vulcanite CuTe (+4.5% biaxial strain in the (001) plane, other dimensions held) was studied in rVV10, where its lowest optical phonon at the zone centre (negative if imaginary) equals 63.46 cm⁻¹.
Within r2SCAN shifted to the HSE06 gap, CuCrTiS4 (Cm) is found to have a calculated onset above band gap of 0.01 eV, an onset of direct absorption at 10 per μm of 1.06 eV, a direct absorption at 589 nm of 33 per μm and an efficiency of an ideal solar cell 0.5 μm thick by direct absorption of 18.7 %.